Calculated properties

Within r²SCAN+DMFT at 600 K with a fixed double counting, TiNiSi-type MnNiGe (double counting: fixed, kelvin: 600) is found to have a magnetic ions' share of the states at the poorer edge of the gap by DMFT, taken as 0 if there is no gap or a wide band sets it of 0.00 %.
Within r2SCAN meta-GGA, Ni6RhIr in P-6m2 is found to have a plasma frequency of 5.01 eV, a rms Fermi velocity of 2.83 ×10⁵ m/s, a resistivity times mean free path of 7.49 ×10⁻¹⁶ Ω m², a lowest plasma frequency of 4.84 eV, a highest plasma frequency of 5.09 eV and a resistivity times mean free path along best axis of 6.79 ×10⁻¹⁶ Ω m².